{"compound": "Ir₂NiFe", "space_group": "I4/mmm", "method": "r²SCAN", "unit cell volume [Å³]": 102.9, "number of formula units Z": 2}
{"compound": "C₂H₈AgClN₂O₄", "space_group": "P2₁/c", "method": "r2SCAN+rVV10", "unit cell volume (72 atoms) [Å³]": 651.6}
{"compound": "V₄HgO₁₀", "space_group": "C2/m", "method": "r2SCAN+U", "unit cell volume (60 atoms) [Å³]": 781.8}
{"compound": "TaSi", "space_group": "Fm-3m", "method": "WC", "unit cell volume [Å³]": 133.6, "number of atoms in the cell": 8}
{"compound": "BiPbTe₂I", "space_group": "P2₁/m", "method": "HSE06+D3", "unit cell volume [Å³]": 349.5, "number of atoms in the cell": 10}
{"compound": "Ir₃Ca₅S₉O₃", "space_group": "P6̄2m", "method": "PBEsol", "unit cell volume [Å³]": 389.7, "number of formula units Z": 1}
{"compound": "MgLi₂H₄", "space_group": "Cmmm", "method": "r2SCAN+rVV10", "unit cell volume (14 atoms) [Å³]": 140.1}
{"compound": "Mo₂ZnCu₂O₈", "space_group": "P2₁/c", "method": "r²SCAN", "unit cell volume [Å³]": 355.7, "number of atoms in the cell": 26}
{"compound": "Mo₂W₄C₃Si₃", "space_group": "P3m1", "method": "PET-MAD-S 1.6 (machine-learned potential)", "unit cell volume (Z = 1) [Å³]": 150.0, "volume per atom [Å³]": 12.50}
{"compound": "Cs3SeO4H", "space_group": "P-43m", "method": "PBEsol", "unit cell volume (9 atoms) [Å³]": 222.2}
{"compound": "Al₂La₂Ge₂C", "space_group": "C2/m", "method": "r²SCAN", "unit cell volume (14 atoms) [Å³]": 291.5}
{"compound": "CuAsS", "space_group": "Pbcn", "method": "r²SCAN", "unit cell volume (72 atoms) [Å³]": 1386}
{"compound": "ZrSc₂BC₃", "space_group": "P4/mmm", "method": "PBEsol", "unit cell volume (7 atoms) [Å³]": 83.16}
{"compound": "HgPb₃Se₂Te₂", "space_group": "R3m", "method": "PET-MAD-S 1.6 (machine-learned potential)", "unit cell volume (hexagonal axes) [Å³]": 738.9, "number of formula units Z": 3}
{"compound": "Al₇InAs₇P", "space_group": "Cm", "method": "SevenNet-0 (machine-learned potential)", "unit cell volume (32 atoms) [Å³]": 760.9}
{"compound": "ZnMgO₂", "space_group": "R3̄m", "method": "r2SCAN+rVV10", "unit cell volume (hexagonal axes) [Å³]": 113.2, "number of formula units Z": 3, "volume per atom [Å³]": 9.430}